compound	symmetry	case	observed	method	remark	surface formation energy [J m-2]
monoclinic Ti2In2O7 (110) surface	C2/m	15.6-Å-thick slab	-	MS-B86bl	doubtful: it includes the strain energy of another functional's geometry	0.79
ZrIrSb	F-43m	(100) surface	-	r2SCAN	-	1.97
orthorhombic Cd3Cs2Te4 (001) surface	Ibam	-	-	r²SCAN+rVV10	-	0.29
rhombohedral Sn2K2O3 (0001) surface	-	-	-	r²SCAN+rVV10	-	0.39
orthorhombic magnesium aluminium oxide (010) surface	Cmmm	-	MgAl2O4 (spinel, Fd-3m): mean surface energy = 1.8 J/m² (surface enthalpy, average over faces, derived indirectly, oxide melt solution calorimetry)	r2SCAN	-	0.86
KTaWO6	Ima2	(011) surface	-	r2SCAN	may be polar	0.91
ZnAl2Te4	Pc	(101) surface	-	r2SCAN	-	0.40
monoclinic Ni2PdCoFe2 (100) surface	C2/m	11.3-Å-thick slab	-	MACE-MPA-0 (machine-learned potential)	-	2.00
WAl5	P6322	(20-21) surface	-	r2SCAN	-	1.72
La4Te3	I-43d	(211) surface	-	r2SCAN	-	0.80
TiFe4ZnSi2	P4/mmm	(112) surface	-	r2SCAN	-	1.95
cubic W3V (111) surface	Fm-3m	-	-	r2SCAN	-	3.77
orthorhombic strontium zincate (011) surface	Pnma	-	-	r2SCAN	-	1.21
tetragonal ZnNbTi2 (112) surface	I4/mmm	-	-	r2SCAN	-	2.00
orthorhombic SnTi2 (001) surface	Pnma	17.1-Å-thick slab	-	PBEsol	-	1.93
orthorhombic Al2GaPdLa (100) surface	Imm2	8.6-Å-thick slab	-	HSE06	doubtful: it includes the strain energy of another functional's geometry	1.28
Sb8Te9	R-3m	(01-15) surface	-	r2SCAN	perhaps lowered by a distortion	0.26
tetragonal Sc4GeSe3 (101) surface	I4/mmm	top layer half a layer of ScSe, then ScSe and ScGe	-	r2SCAN	-	0.89
HgZn2S3	R3m	(11-20) surface, 7.8 Å film	-	HSE06	-	0.27
monoclinic Zn8Tm2Ba2O13 (20-1) surface	Cm	-	-	r2SCAN	-	1.06
YIrIn5	P4/mmm	(001) surface, ending in half a plane of Ir over 2 In	-	r2SCAN	-	1.02
orthorhombic NbCu2NaS4 (010) surface	Ama2	-	-	r2SCAN	-	0.12
orthorhombic Nb4RuBa3LiO15 (111) surface	Pmc2_1	-	-	r2SCAN	-	1.01
cupric molybdate-III (001) surface	-	17.4-Å-thick slab	-	HSE06	not the ground state	0.29